Calculations on Hf2Mn3Ir (R-3m) with SevenNet-0 (machine-learned potential) (remark: not the ground state; doubtful: it relaxed to a cell whose proportions differ from the given one's by over 8%) yield a volume of the conventional unit cell (hexagonal axes, 18 atoms) of 265.0 Å³ and a volume per atom of 14.72 Å³. Calculations on KYbS2 (P63/mmc) with PBEsol yield a conventional cell volume of 193.1 Å³ and a number of atoms in the cell of 8. With r2SCAN+rVV10, we obtain for trigonal Pd2CoTi2Si4 (#164) a unit cell volume (9 atoms) of 137.7 Å³ and a volume per atom of 15.30 Å³. Calculations on cubic CoMnAs (#216) with PET-OMat-S (machine-learned potential) yield a unit cell volume (12 atoms) of 167.8 Å³. With r2SCAN, we obtain for tetragonal PtLi3H3 (#123) a conventional cell volume of 66.29 Å³, a number of atoms in the cell of 7 and a volume per atom of 9.470 Å³. Calculations on orthorhombic SnCSi6 (#25) with MS-B86bl yield a conventional cell volume (8 atoms) of 149.1 Å³ and a volume per atom of 18.64 Å³. With HSE06, we obtain for NaBC5 (P-6m2) a volume of the unit cell of 230.8 Å³, a number of formula units Z of 3 and a volume per atom of 10.99 Å³. Calculations on hexagonal Zn4SrBa (#191) with PET-OMat-S (machine-learned potential) yield a conventional cell volume of 165.5 Å³ and a number of formula units Z of 1. Calculations on B2 rubidium hydride with r2SCAN yield a unit-cell volume of 45.49 Å³, a number of formula units Z of 1 and a volume per atom of 22.75 Å³. With HSE06, we obtain for orthorhombic Ag2YSi2 (#69) a volume of the unit cell of 368.6 Å³ and a number of atoms in the cell of 20. Calculations on tetragonal Pd5SbSe (#123) with r2SCAN yield a cell volume V (Z = 1) of 118.0 Å³ and a volume per atom of 16.86 Å³. With r2SCAN, we obtain for trigonal IrZnAgF6 (#163) a unit cell volume of 257.2 Å³, a number of atoms in the cell of 18 and a volume per atom of 14.29 Å³. Calculations on orthorhombic WBa2S5 (#19) with r2SCAN yield a cell volume V of 842.9 Å³, a number of formula units Z of 4 and a volume per atom of 26.34 Å³. Calculations on Ca3Pd2Sn2 (Pbcm) with r2SCAN yield a cell volume (28 atoms) of 696.6 Å³. With rVV10, we obtain for C4H9NO4S (Pc) a cell volume (38 atoms) of 357.5 Å³. With MACE-MPA-0 (machine-learned potential), we obtain for monoclinic Nb2Y3La3O14 (#5) a cell volume (44 atoms) of 631.5 Å³ and a volume per atom of 14.35 Å³. With rVV10, we obtain for monoclinic InBN2 (#8) a unit-cell volume of 368.0 Å³ and a number of formula units Z of 8. With PBEsol, we obtain for orthorhombic NiCu4Rh3 (#65) a volume of the unit cell (Z = 2) of 195.4 Å³ and a volume per atom of 12.22 Å³. Calculations on Y4Ni3Ir (Pmm2) with r2SCAN yield a unit cell volume of 164.1 Å³ and a number of formula units Z of 1. With PBEsol, we obtain for Dy2Ga7Ge5 (P1) a unit cell volume (14 atoms) of 308.8 Å³ and a volume per atom of 22.06 Å³. Calculations on monoclinic PuNpSr2N4 (#10) with r2SCAN yield a unit cell volume (8 atoms) of 133.0 Å³. With PBE+SOC, we obtain for hexagonal Mo2TaN3 (#187) a cell volume of 124.2 Å³, a number of formula units Z of 2 and a volume per atom of 10.35 Å³. With r2SCAN, we obtain for cubic Pd3FeB (#221) a cell volume (5 atoms) of 69.85 Å³. Calculations on NiSi2 (I4/mmm) with PBEsol yield a volume of the unit cell (6 atoms) of 74.76 Å³. Calculations on hexagonal Co5HoSi (#194) with PBE yield a conventional cell volume of 362.6 Å³ and a number of atoms in the cell of 28. With SevenNet-0 (machine-learned potential), we obtain for tetragonal Sn3ZrO8 (#121) a unit-cell volume of 287.3 Å³ and a number of formula units Z of 2. With r2SCAN, we obtain for V2RuPd (P4/nmm) a volume of the unit cell of 111.3 Å³ and a number of formula units Z of 2. Calculations on K2HfZr2S6 (C2/m) with r2SCAN yield a unit cell volume (Z = 2) of 532.6 Å³ and a volume per atom of 24.21 Å³. Calculations on orthorhombic Cs2P2S5O (#44) with HSE06 yield a unit cell volume (Z = 2) of 647.7 Å³. With r2SCAN, we obtain for tetragonal CoLaSi3 (#107) a unit-cell volume (Z = 2) of 167.4 Å³. With MACE-MPA-0 (machine-learned potential), we obtain for rhombohedral magnesium metastannate (#155) a unit cell volume (hexagonal axes, 30 atoms) of 349.0 Å³ and a volume per atom of 11.63 Å³. With r2SCAN, we obtain for tetragonal Sn4Ni15Zr (#123) a volume of the conventional unit cell of 251.8 Å³, a number of formula units Z of 1 and a volume per atom of 12.59 Å³.